Calculated properties

[r2SCAN meta-GGA] MnCoCuZn in F-43m: energy above hull (E_hull) = 73 meV atom⁻¹, cohesive energy = 3.41 eV per atom, electronic DOS g(E_F) = 0.28 per eV per atom, bare Sommerfeld coefficient = 2.60 mJ/(mol K²), ρ = 8.19 g/cm^3